First-principles data

r²SCAN+U run on hexagonal Cu3VO3 (P6_3/mmc, no. 194) (remark: the magnetic order is undecided) finished: largest atomic moment = 1.70 μB, magnetisation = 0.29 T, size of the spin polarisation at Fermi level = 63 %, lead of parallel spins over the best other order = 1 meV per magnetic atom
DFT (r2SCAN) run on tetragonal Fe6CoAu2 (P4/nmm, no. 129) (remark: the magnetic order is undecided) finished: largest atomic moment = 3.11 μB, magnetisation = 1.82 T, size of the spin polarisation at Fermi level = 33 %, lead of parallel spins over the best other order = 1 meV per magnetic atom
DFT (r2SCAN) run on LaTaSi (P4/nmm) finished: largest atomic moment = 0.10 μB, magnetisation = 0.00 T, size of the spin polarisation at Fermi level = 0.00 %, lead of parallel spins over the best other order = -10 meV per magnetic atom
r²SCAN+rVV10 run on monoclinic NiCoSnS4 (P2_1, no. 4) finished: largest atomic moment = 2.17 μB, magnetisation = 0.09 T, size of the spin polarisation at Fermi level = 100 %
r²SCAN+rVV10 run on LaMn2SnBi2 (P4/nmm) finished: largest atomic moment = 4.17 μB, magnetisation = 0.00 T, size of the spin polarisation at Fermi level = 0.00 %, lead of parallel spins over the best other order = -125.1 meV per magnetic atom
DFT (r2SCAN) run on monoclinic ZrMoO4 (P2_1/c, no. 14) finished: largest atomic moment = 0.44 μB, magnetisation = 0.00 T, lead of parallel spins over the best other order = -11.6 meV per magnetic atom
DFT (r2SCAN) run on Co7Ni8Ga (I4/mmm) finished: largest atomic moment = 2.08 μB, magnetisation = 1.22 T, size of the spin polarisation at Fermi level = 58 %, lead of parallel spins over the best other order = 79 meV per magnetic atom
r²SCAN+rVV10 run on triclinic MnFeSe2I (P-1, no. 2) (remark: the magnetic order is undecided) finished: largest atomic moment = 4.55 μB, magnetisation = 0.05 T, lead of parallel spins over the best other order = -319 meV per magnetic atom
DFT (r2SCAN) run on orthorhombic Zn2CrN3 (Cmc2_1, no. 36) finished: largest atomic moment = 0.94 μB, magnetisation = 0.17 T, size of the spin polarisation at Fermi level = 100 %, lead of parallel spins over the best other order = 17 meV per magnetic atom